{"compound": "Ba-Sr-Pd-Ag compound BaSrPdAg", "space_group": "Amm2, orthorhombic", "method": "PBEsol", "lowest ω_opt(Γ) (< 0 if imaginary) [cm^-1]": 64.17, "e-ph coupling constant": 0.192, "electron mean free path (EMFP) at 300 K [nm]": 12.34}
{"compound": "W-Mo compound W5Mo4", "space_group": "I4/mmm, tetragonal", "system": "at 5 GPa", "method": "r²SCAN", "lowest ω_opt(Γ) (< 0 if imaginary) [cm^-1]": 123.0}
{"compound": "RbAgC2 (rubidium silver carbide)", "space_group": "P4/mmm, tetragonal", "method": "PBE0", "lowest ω_opt(Γ) (< 0 if imaginary) [cm^-1]": 44.60}
{"compound": "KGaO2", "space_group": "Pna21", "method": "MACE-MPA-0+D3(BJ) (machine-learned potential)", "lowest ω_opt(Γ) (< 0 if imaginary) [cm^-1]": 62.28}